Task: estimate the DFT (r2SCAN) result for Ca₂MgZn₂ (space group Cmmm, No. 65).
Answer: absorption of a small sphere in water (400 to 700 nm) 35 μm²/μm³ and absorption of a small sphere in water (700 to 1350 nm) 4.5 μm²/μm³

Task: estimate the r2SCAN+rVV10 result for FrNa2AsS4 (space group I-42m).
Answer: electron mass (in the ab plane) 1.1 m_e and electron mass (along c) 0.68 m_e

Q: What does DFT (r2SCAN) give for Ag₂GeF₇ (space group C2/c, No. 15)?
A: The density is 4.34 g/cm³.

Task: estimate the DFT (r2SCAN) result for a neutral V_Cd center in Tl₂Mg₁₂Cd₄InAlSe₁₈ (space group P1, No. 1).
Answer: change of the net moment by a vacancy 0.00 μB

Q: What does DFT (r2SCAN) give for Sc₃AsOS (space group P2₁/m, No. 11)?
A: The mean Bader basin volume (Sc) is 12.4 Å³, the mean Bader basin volume (As) is 33.4 Å³, the mean Bader basin volume (O) is 12.4 Å³ and the mean Bader basin volume (S) is 27.0 Å³.

Task: estimate the DFT (r2SCAN) result for SrPt₃Al₂ (space group P6/mmm, No. 191).
Answer: interband ε2 (3 eV) 4.6 and interband ε2 (5 eV) 4.8

Q: What does r2SCAN+rVV10 with HSE06 band edges give for an As_Si center in SiSe₂ (silicon(IV) selenide) (space group P2₁/c, No. 14) (4e (0.34, 0.15, 0.72))?
A: The transition level above valence band (0/-1) is 1.68 eV and the transition level below conduction band (0/-1) is 1.41 eV.

Q: What does r2SCAN+rVV10 give for Ba2CuAsO (space group P21/m) (at 300 K)?
A: The lattice thermal conductivity (a) is 2.0 W/(m K), the lattice thermal conductivity (b) is 2.9 W/(m K) and the lattice thermal conductivity (c) is 2.1 W/(m K).

Q: What does DFT (r2SCAN) give for LaPt2CuGa (space group I-4m2)?
A: The elastic constant (C11) is 153 GPa, the elastic constant (C12) is 94.7 GPa, the elastic constant (C13) is 123 GPa, the elastic constant (C33) is 162 GPa, the elastic constant (C44) is 25.8 GPa and the elastic constant (C66) is 10.2 GPa.

Q: What does HSE06 + spin-orbit coupling give for n-type conduction in CaHPO₄·2H₂O (space group Cc, No. 9)?
A: The highest power factor over relaxation time (300 K) is 2.9 ×10¹⁰ W/(m K² s), the highest power factor over relaxation time (600 K) is 8.3 ×10¹⁰ W/(m K² s) and the highest power factor over relaxation time (900 K) is 15 ×10¹⁰ W/(m K² s).

Task: estimate the DFT (r2SCAN) result for Ca₂NiAgN (space group P4/mmm, No. 123).
Answer: states at the Fermi level 0.38 per eV per atom

Q: What does DFT (r2SCAN) give for CrMn₃Ni₁₂ (space group P4/mmm, No. 123)?
A: The plasma frequency is 4.36 eV, the rms Fermi velocity is 3.84 ×10⁵ m/s, the resistivity times mean free path is 11.4 ×10⁻¹⁶ Ω m², the lowest plasma frequency is 4.07 eV, the highest plasma frequency is 4.50 eV and the resistivity times mean free path along best axis is 10.4 ×10⁻¹⁶ Ω m².

Q: What does r2SCAN+rVV10 shifted to the HSE06 gap give for YTeBr (space group Pmmn)?
A: The refractive index at long wavelengths is 2.39, the electronic permittivity is 5.72, the refractive index at 589 nm is 2.63, the birefringence at long wavelengths is 0.311, the birefringence at 589 nm is 0.502 and the onset of direct absorption at 1 per μm is 2.78 eV.

Task: estimate the r2SCAN+rVV10 result for tetragonal BiOCl (space group P4/nmm) (at 600 K).
Answer: median speed (heat carriers along the worst direction) 1.4 km/s and median lifetime (heat carriers along the worst direction) 12 ps

Task: estimate the DFT (r2SCAN) result for La₂In (space group Cmcm, No. 63).
Answer: nearest neighbours (La–In) 3.39 Å

Q: What does hybrid DFT (HSE06) give for In₂CrSnBr₆ (space group P-1, No. 2)?
A: The sizes of the largest moments within atomic spheres (Cr) is 3.54 μB.

Task: estimate the r2SCAN+rVV10 result for Y8ZnTe4Se3 (space group R-3m).
Answer: mean Bader basin volume (Y) 16.9 Å³, mean Bader basin volume (Zn) 33.4 Å³, mean Bader basin volume (Te) 39.9 Å³ and mean Bader basin volume (Se) 32.3 Å³

Task: estimate the hybrid DFT (HSE06) result for Mg_Ti–Ga_Ti in rutile (titanium(IV) oxide) (remark: sensitive to the host's soft mode; the host may rearrange around Ga_Ti–Mg_Ti(+2)).
Answer: metastable transition level above valence band (+2/+1) 0.40 eV and metastable transition level below conduction band (+2/+1) 2.99 eV

Q: What does DFT (r2SCAN) give for SrIr₂Ga₃ (space group Cmcm, No. 63)?
A: The interband ε2 (3 eV) is 6.6 and the interband ε2 (5 eV) is 8.8.

Task: estimate the DFT (r2SCAN) result for Y₄PuSe₅ (space group Immm, No. 71).
Answer: states at the Fermi level per eV per atom of its element (Y 4d) 0.73, states at the Fermi level per eV per atom of its element (Pu 6d) 0.40, states at the Fermi level per eV per atom of its element (Pu 5f) 1.41 and states at the Fermi level per eV per atom of its element (Se 4p) 0.077

Q: What does r2SCAN+U give for Tl₂BaFe₃F₁₂ (space group C2/m, No. 12)?
A: The net magnetic moment is 0.22 μB/atom.

Q: What does r2SCAN+rVV10 with HSE06 band edges give for a F_S center in WS₂ (tungsten(IV) sulfide) (space group P-6m2, No. 187) (2h (1/3, 2/3, z) site with z = 0.08)?
A: The zero phonon line (electron capture at charge +1) is 0.93 eV, the relaxation energy (electron capture at charge +1) is 0.39 eV, the mean phonon energy (electron capture at charge +1) is 24 meV, the lower bound on the Huang Rhys factor (electron capture at charge +1) is 15.9, the classical barrier to nonradiative capture (electron capture at charge +1) is 0.19 eV and the emission peak if radiative (electron capture at charge +1) is 0.54 eV.

Q: What does r2SCAN, of the electrons alone, at long wavelengths give for orthorhombic strontium tin oxide (space group Pnma, No. 62)?
A: The birefringence is 0.008 and the refractive index is 1.996.

Task: estimate the r2SCAN+rVV10 result for the rock-salt NbN(100)/Bi₂OS₂(001) interface (remark: this method failed a lab check: work of separation).
Answer: work of separation 1.14 J/m²

Q: What does r2SCAN+rVV10 with HSE06 band edges give for In(101) on C(110) (diamond structure)?
A: The electron barrier is 4.00 eV.

Task: estimate the r2SCAN with HSE06 band edges result for a Te_Bi center in half-Heusler ScNiBi (space group F-43m, No. 216) (defect formation energy minimized over growth conditions).
Answer: formation energy with Fermi level in mid gap 0.34 eV

Q: What does r2SCAN, under hydrostatic pressure give for Sr₃CaH₆F₂ (space group F-43m, No. 216)?
A: The bulk modulus under hydrostatic pressure is 47 GPa.

Q: What does r2SCAN+rVV10 give for Rb₂HgSnBr₆ (space group R-3, No. 148)?
A: The distance to the next valence band is 1.48 eV.

Q: What does DFT (r2SCAN) give for Zr3NbPd2 (space group P4/mmm)?
A: The absorption of a small sphere in water (400 to 700 nm) is 19 μm²/μm³ and the absorption of a small sphere in water (700 to 1350 nm) is 3.6 μm²/μm³.

Q: What does DFT (r2SCAN) give for Ti₄GeN₂ (space group Cmcm, No. 63)?
A: The density of states within about 0.4 eV of the Fermi level is 0.475 states/eV per atom.

Task: estimate the r2SCAN + spin-orbit coupling result for n-type conduction in BaAg₂SiSe₄ (space group I222, No. 23) (remark: The undoped crystal's own electrons and holes change the coefficient by 10 μV/K or more up to 10¹⁸ per cm³ at 900 K, and the second set's often at heavier doping and lower temperature too. Those values hang on the gap, and on giving electrons and holes the same relaxation time. r2SCAN usually makes a gap too narrow. HSE06 gives these bands a gap of 1.23 eV).
Answer: Seebeck coefficient at 900 K (doping 1e+18 per cm³) -455 μV/K, Seebeck coefficient at 900 K (doping 1e+19 per cm³) -296 μV/K and Seebeck coefficient at 900 K (doping 1e+20 per cm³) -149 μV/K

Task: estimate the DFT (r2SCAN) result for CsTaB₂O₆ (space group Pmn2₁, No. 31).
Answer: density 4.90 g/cm³, energy above competing phases -19 meV/atom and cohesive energy 6.60 eV/atom